Calculated properties

| Crystal | Symmetry | Method | Root mean square Fermi speed [×10⁶ m/s] | Coupling weighted logarithmic mean phonon energy [meV] | Coupling weighted root mean square phonon energy [meV] | Lambda times mean square phonon energy [meV²] | Phonon energy below which half of lambda lies [meV] | Highest phonon energy [meV] |
|---|---|---|---|---|---|---|---|---|
| ThRuSi$_3$ | I4mm | r2SCAN meta-GGA | 0.54 | 21 | 26 | 260 | 19 | 53 |